Simulation summary

compound & symmetry & case & method & remark & result \\
\hline
Cu2Ga2SeS3 & C2 & F on Se's site & r2SCAN with HSE06 band edges & - & transition level above valence band (+1/-1) 1.33 eV; transition level below conduction band (+1/-1) 0.60 eV \\
stannite Cu2CdSiTe4 & I-42m & Mg on Cu's site & HSE06 & - & transition level above valence band (+1/0) 1.27 eV; transition level below conduction band (+1/0) 0.02 eV \\
wurtzite aluminum nitride & P6_3mc & C on the Al site & DD-RSH-CAM & - & transition level above valence band (+1/0) 4.53 eV; transition level below conduction band (+1/0) 1.94 eV; transition level above valence band (0/-1) 4.80 eV; transition level below conduction band (0/-1) 1.67 eV \\
ferroelectric lithium tantalate & - & vacant Li site & r2SCAN with HSE06 band edges & further charges may be stable & transition level above valence band (0/-1) 0.95 eV; transition level below conduction band (0/-1) 4.43 eV \\
LiMg2RuH7 & P6_3/mmc & antisite Li on the Mg sublattice & HSE06 & - & transition level above valence band (+3/+1) 1.74 eV; transition level below conduction band (+3/+1) 2.80 eV; transition level above valence band (+1/-1) 2.43 eV; transition level below conduction band (+1/-1) 2.12 eV \\
AgAlTe2 & I-42d & interstitial Te & HSE06 & - & transition level above valence band (+2/+1) 0.12 eV; transition level below conduction band (+2/+1) 2.00 eV; transition level above valence band (+1/0) 0.21 eV; transition level below conduction band (+1/0) 1.90 eV; transition level above valence band (0/-2) 1.84 eV; transition level below conduction band (0/-2) 0.27 eV \\
Bi(HSeO3)(SeO3) & Cc & F on the O site, Wyckoff position 4a (0.22, 0.33, 0.62) & DD-RSH-CAM & further charges may be stable & transition level above valence band (+1/-1) 3.58 eV; transition level below conduction band (+1/-1) 2.60 eV \\
ε-bismuth oxide & - & vacant O site, on the 4c site with fractional coordinates (0.25, 0.25, 0.49) & DD-RSH-CAM & - & transition level above valence band (+2/0) 3.08 eV; transition level below conduction band (+2/0) 0.87 eV; transition level above valence band (0/-2) 3.75 eV; transition level below conduction band (0/-2) 0.20 eV \\
indium(III) selenide & Cc & Mg on the In site, Wyckoff position 4a (0, 0.08, 0) & HSE06 & - & transition level above valence band (0/-1) 0.23 eV; transition level below conduction band (0/-1) 1.25 eV \\
perovskite KMgF3 & Pm-3m & Sc on Mg's site & r2SCAN with HSE06 band edges & - & transition level above valence band (+1/0) 8.03 eV; transition level below conduction band (+1/0) 1.58 eV \\
tetragonal rutile tin dioxide & - & defect pair of Al on the Sn site and Zn on the Sn site & r2SCAN & the host may rearrange around Al_Sn–Zn_Sn(0); the host may rearrange around Al_Sn–Zn_Sn(-1) & transition level above valence band (0/-1) 0.22 eV \\
HZO & Pc & Sr on the Hf site, alloy in an ordered configuration & r2SCAN & the host may rearrange around Sr_Hf(+2); the host may rearrange around Sr_Hf(+1) & transition level above valence band (+2/+1) 0.00 eV \\